Computed values

zinc-blende AlAs in F-43m was studied in r2SCAN, where its volume of the conventional unit cell (8 atoms) equals 183.0 Å³. Within LDA, tetragonal LaPdGa3 in I-4m2 is found to have a unit cell volume of 187.1 Å³ and a number of atoms in the cell of 10.